First-principles data

[r²SCAN] Sr2LuSbO6 [R-3]: field gradient Vzz (Sr) = 4.67 ×10²¹ V/m², field gradient's asymmetry (Sr) = 0.00, quadrupole coupling size (Sr) = 34.4 MHz, highest NQR line (Sr) = 5.74 MHz, field gradient Vzz (Lu) = 5.41 ×10²¹ V/m², field gradient's asymmetry (Lu) = 0.00